Computed values

strontium silver silicide (SrAgSi₃) [I4mm] by PET-MAD-S 1.6 (machine-learned potential) -> volume 19.7 Å³/atom